Calculated properties

Compound  Space group  Method  Result
elpasolite Cs2KYbF6  -  r2SCAN  cell volume 824.8 Å³; number of atoms in the cell 40
Mg2ZrRh4Ge  P4/mmm  rVV10  unit-cell volume 125.3 Å³; number of formula units Z 1